Simulation summary

MgZn₅ [P6/mmm]
functional: r2SCAN
bare plasma frequency ω_pl: 7.32 eV
RMS Fermi velocity: 10.2 ×10⁵ m/s
interconnect figure of merit ρλ: 10.3 ×10⁻¹⁶ Ω m²
minimum plasma frequency: 7.24 eV
ω_p,max: 7.49 eV
ρλ product along the best axis: 9.94 ×10⁻¹⁶ Ω m²

Fe₄Pt₅Ga [P4/mmm]
functional: r2SCAN
bare plasma frequency ω_pl: 4.70 eV
RMS Fermi velocity: 4.84 ×10⁵ m/s
interconnect figure of merit ρλ: 11.8 ×10⁻¹⁶ Ω m²
minimum plasma frequency: 3.07 eV
ω_p,max: 5.33 eV
ρλ product along the best axis: 8.83 ×10⁻¹⁶ Ω m²

Sc₃TiZn₄ [P4/mmm]
functional: r2SCAN
bare plasma frequency ω_pl: 3.25 eV
RMS Fermi velocity: 3.50 ×10⁵ m/s
interconnect figure of merit ρλ: 17.6 ×10⁻¹⁶ Ω m²
minimum plasma frequency: 2.89 eV
ω_p,max: 3.42 eV
ρλ product along the best axis: 16.4 ×10⁻¹⁶ Ω m²

Pd6ZnSb2 [P-62m]
functional: r2SCAN
bare plasma frequency ω_pl: 4.29 eV
RMS Fermi velocity: 6.24 ×10⁵ m/s
interconnect figure of merit ρλ: 17.5 ×10⁻¹⁶ Ω m²
minimum plasma frequency: 4.18 eV
ω_p,max: 4.51 eV
ρλ product along the best axis: 14.8 ×10⁻¹⁶ Ω m²

Y₆Cu₈P₈O₃ [C222]
functional: r2SCAN
bare plasma frequency ω_pl: 2.00 eV
RMS Fermi velocity: 3.60 ×10⁵ m/s
interconnect figure of merit ρλ: 47.1 ×10⁻¹⁶ Ω m²
minimum plasma frequency: 1.15 eV
ω_p,max: 2.31 eV
ρλ product along the best axis: 35.6 ×10⁻¹⁶ Ω m²

Zr₂RhZn [Amm2]
functional: r2SCAN
bare plasma frequency ω_pl: 2.65 eV
RMS Fermi velocity: 2.69 ×10⁵ m/s
interconnect figure of merit ρλ: 20.8 ×10⁻¹⁶ Ω m²
minimum plasma frequency: 1.52 eV
ω_p,max: 3.55 eV
ρλ product along the best axis: 12.7 ×10⁻¹⁶ Ω m²

Nb₄NiC₂ [Cmcm]
functional: r2SCAN
bare plasma frequency ω_pl: 2.81 eV
RMS Fermi velocity: 2.65 ×10⁵ m/s
interconnect figure of merit ρλ: 18.5 ×10⁻¹⁶ Ω m²
minimum plasma frequency: 2.14 eV
ω_p,max: 3.51 eV
ρλ product along the best axis: 12.6 ×10⁻¹⁶ Ω m²

Y₃Mg₃IrZn₂ [P-62m]
functional: r2SCAN
bare plasma frequency ω_pl: 3.61 eV
RMS Fermi velocity: 3.37 ×10⁵ m/s
interconnect figure of merit ρλ: 13.7 ×10⁻¹⁶ Ω m²
minimum plasma frequency: 3.06 eV
ω_p,max: 4.50 eV
ρλ product along the best axis: 8.76 ×10⁻¹⁶ Ω m²